First-principles data

[PET-OMAD-S (machine-learned potential)] orthorhombic InPd3 in Pmm2: unit-cell volume (4 atoms) = 62.92 Å³, volume per atom = 15.73 Å³
[DFT (LDA)] Hg5S4Te in I-4m2: unit-cell volume = 529.3 Å³, number of atoms in the cell = 20
[DFT-PBE] cubic CaNbO6Ta in F-43m: unit-cell volume (Z = 4) = 498.2 Å³
[DFT-PBEsol] rhombohedral BeSTeZn in R3m: unit-cell volume (hexagonal axes) = 250.5 Å³, number of atoms in the cell = 12
[DFT (r2SCAN)] cubic CoFePt2 in Fm-3m (remark: not the ground state): unit-cell volume (16 atoms) = 223.7 Å³, volume per atom = 13.98 Å³
[DFT-PBEsol] monoclinic Au3In2Ni3Pd in Cm: unit-cell volume (Z = 2) = 271.6 Å³
[DFT-PBE] orthorhombic Co6Sn5Y3 in Immm: unit-cell volume = 517.2 Å³, number of formula units Z = 2, volume per atom = 18.47 Å³
[DFT (r2SCAN)] orthorhombic AuK2ORb in I2_12_12_1: unit-cell volume (Z = 4) = 601.2 Å³
[PET-OMAD-S (machine-learned potential)] triclinic Li4S6SiSn in P1: unit-cell volume = 244.7 Å³, number of formula units Z = 1
[DFT (r2SCAN)] rhombohedral ClO3Rb in R3m: unit-cell volume (hexagonal axes, Z = 3) = 256.8 Å³
[DFT (r2SCAN)] hexagonal NOsV2 in P6_3/mmc: unit-cell volume (Z = 2) = 89.36 Å³, volume per atom = 11.17 Å³
[DFT-PBE] monoclinic CHfN2Zr2 in C2: unit-cell volume (Z = 4) = 295.1 Å³
[DFT (r2SCAN)] CrMo2Pd6Zn3 in Cmmm (remark: not the ground state): unit-cell volume = 347.8 Å³, number of atoms in the cell = 24, volume per atom = 14.49 Å³
[PET-OMat-S (machine-learned potential)] Ca2MgNBi in P4/mmm: unit-cell volume = 108.5 Å³, number of formula units Z = 1
[PET-OMat-S (machine-learned potential)] rhombohedral Ge11Si2Sn in R3m: unit-cell volume (hexagonal axes) = 1016 Å³, number of formula units Z = 3
[MACE-MPA-0 (machine-learned potential)] tetragonal B2Co2La in I4/mmm: unit-cell volume (10 atoms) = 131.3 Å³